Computed values

Q: What does r²SCAN give for tetragonal HfTiMnRh (P4mm, No. 99)?
A: The field gradient Vzz (Hf) is -1.80 ×10²¹ V/m², the field gradient's asymmetry (Hf) is 0.00, the quadrupole coupling size (Hf) is 146 MHz, the highest NQR line (Hf) is 31.4 MHz, the field gradient Vzz (Ti) is -0.11 ×10²¹ V/m² and the field gradient's asymmetry (Ti) is 0.00.

Q: What does r2SCAN+rVV10 give for trigonal NaScSnBr6 (P-31c, No. 163)?
A: The field gradient Vzz (Na) is 0.129 ×10²¹ V/m², the field gradient's asymmetry (Na) is 0.00, the quadrupole coupling size (Na) is 0.324 MHz, the highest NQR line (Na) is 0.162 MHz, the field gradient Vzz (Sc) is -0.069 ×10²¹ V/m² and the field gradient's asymmetry (Sc) is 0.00.

Q: What does r2SCAN+rVV10 give for Tl3Sc2InTe6 (C2/m)?
A: The field gradient Vzz (Sc) is -0.10 ×10²¹ V/m², the field gradient's asymmetry (Sc) is 0.10, the quadrupole coupling size (Sc) is 0.545 MHz, the highest NQR line (Sc) is 0.117 MHz, the field gradient Vzz (In) is -1.18 ×10²¹ V/m² and the field gradient's asymmetry (In) is 0.03.

Task: estimate the r²SCAN result for monoclinic Cs2Hg(CO3)2 (C2/m, No. 12).
Answer: field gradient Vzz (Cs) -6.28 ×10²¹ V/m², field gradient's asymmetry (Cs) 0.17, quadrupole coupling size (Cs) 0.520 MHz, highest NQR line (Cs) 0.111 MHz and field gradient's asymmetry (C) 0.35

Task: estimate the r²SCAN result for Mn2RhIr6 (C2/m).
Answer: field gradient Vzz (Mn) 0.87 ×10²¹ V/m², field gradient's asymmetry (Mn) 0.39, quadrupole coupling size (Mn) 6.95 MHz, highest NQR line (Mn) 2.03 MHz and field gradient Vzz (Rh) 1.67 ×10²¹ V/m²

Q: What does r²SCAN give for tetragonal FeRh2Zn (P4/mmm, No. 123)?
A: The field gradient Vzz (Fe) is -1.68 ×10²¹ V/m², the field gradient's asymmetry (Fe) is 0.00, the field gradient Vzz (Rh) is -2.30 ×10²¹ V/m², the field gradient's asymmetry (Rh) is 0.50, the field gradient Vzz (Zn) is 0.35 ×10²¹ V/m² and the field gradient's asymmetry (Zn) is 0.00.

Q: What does r²SCAN give for orthorhombic Ca6PtAg (Amm2, No. 38)?
A: The field gradient Vzz (Ag) is 3.43 ×10²¹ V/m² and the field gradient's asymmetry (Ag) is 0.33.

Task: estimate the r²SCAN result for Fe2As (P4/nmm).
Answer: field gradient Vzz (As) -7.52 ×10²¹ V/m², field gradient's asymmetry (As) 0.00, quadrupole coupling size (As) 56.5 MHz and highest NQR line (As) 28.3 MHz